Calculated properties

Crystal; Symmetry; Case; Method; avg. phonon linewidth/frequency (300 K, BTE, ML potential) [%]; Wave-like tunneling fraction of κ_L at 300 K from the Boltzmann transport equation with a machine learning potential [%]; 4ph share of the total scattering rate of heat-carrying phonons at 300 K (phonon BTE with an ML potential) [%]; Λ at κ_cum/κ_L = 0.5 (MLP-based phonon BTE, 300 K) [nm]
AlTi(BO3)2; R-3; temperature: 300; Boltzmann equation in PET-OMat, on a structure that the potential relaxed and DFT didn't; 0.82; 1.57; 3.4; 36.9